Compound & Space group & Case & Method & net magnetic moment μ [μB/atom] \\
\hline
rhombohedral barium nickel oxide (Ba3NiO4) & R-3c & (0001) plane strained biaxially by +1%, remaining dimensions unchanged & hybrid DFT (HSE06) & 0.25 \\
tetragonal intermetallic V7Cr & I4/mmm & - & DFT (PBEsol) & 0.00 \\
ZrV2Ga2 & I4/mmm & - & DFT (r2SCAN) & 0.00 \\
rhombohedral W3Re2B4C3 & R3m & - & DFT (r2SCAN) & 0.00 \\